First-principles data

monoclinic Pt3AgCu4 intermetallic (P2/m) was studied in PET-OMat-S (machine-learned potential), where its formation energy equals -0.1 eV/atom.